DFT results

Task: estimate the r2SCAN result for Ba2CePaN4 [P2/m].
Answer: magnetic moment 0.04 μ_B/atom